At the DFT-r2SCAN level, RuZrVN2 in R3m (remark: another spin order may be lower) shows a magnetic moment of 2.15 μB per formula unit.
At the DFT-r2SCAN level, BaCo2In6Ga3 in P6/mmm shows a total magnetization per formula unit of 0.00 μB.
According to DFT-HSE06, KIrF6 in R-3m (remark: another spin order may be lower) has a net magnetic moment of 2.0 μB per formula unit.
According to r²SCAN+D4, PNHBr5 in Cm has a magnetic moment of 0.00 μB/formula unit.
According to r²SCAN+U, TaVO4 in Cmmm has a net moment per formula unit of 0.00 μB.
At the DFT-r2SCAN level, LiLu2In in Fm-3m shows a total magnetic moment per formula unit of 0.00 μB.
At the DFT-PBE level, HgBr2Cl4 in P2/m shows a total magnetic moment per formula unit of 0.00 μB.
According to DFT-r2SCAN, L12 Pt3Ge in Pm-3m has a magnetic moment of 0.00 μB per formula unit.